BaHf(AsO4)2 in C2/m; r²SCAN shifted to the HSE06 gap; absorption threshold for vertical transitions at α = 1 μm⁻¹: 6.43 eV; calculated E_onset − Eg: 0.32 eV; absorption threshold for vertical transitions at α = 10 μm⁻¹: 7.11 eV; linear absorption coefficient (direct transitions, 589 nm): 0.00 per μm; ideal PCE at 0.5 μm absorber thickness (direct transitions only): 0.0 %